Simulation summary

With HSE06+SOC, we obtain for Zn0.625Cd0.375Te/GaSb on GaSb(110) a valence band offset of Zn₀.₆₂₅Cd₀.₃₇₅Te with respect to GaSb of -0.645 eV, a calculated energy gap of Zn₀.₆₂₅Cd₀.₃₇₅Te of 1.626 eV and a calculated energy gap of GaSb of 0.593 eV.

Calculations on CaH₄I₂O₁₀·4H₂O in C2/c, no. 15 with r²SCAN+rVV10 yield an average electron effective mass of 0.91 m0.

With optB88-vdW, we obtain for Ge2 N1 Sc2 Y2 in I4/mmm, no. 139 an electronic density of states near the Fermi level (within about 0.2 eV) of 0.816 states/eV per atom.

With MACE-MPA-0 (machine-learned potential), we obtain for ordered W₀.₇₅Mo₀.₂₅ in P4/nmm, no. 129 a mean atomic volume of 15.9 Å^3/atom.